DFT results

DFT (PBEsol) run on TiMnPdCd (Pmmm, orthorhombic) (remark: doubtful) finished: volume of the unit cell (Z = 1) = 60.58 Å³
DFT (PBEsol) run on TaMo3C4 (Pm-3m, cubic) finished: volume of the unit cell (Z = 1) = 82.77 Å³, volume per atom = 10.35 Å³
DFT (PBEsol) run on Bi4TeSO12 (C222) finished: volume of the unit cell (Z = 2) = 500.4 Å³
GFN1-xTB (tight binding) run on In3GaP3As (R3m, rhombohedral) finished: volume of the unit cell (hexagonal axes) = 613.9 Å³, number of formula units Z = 3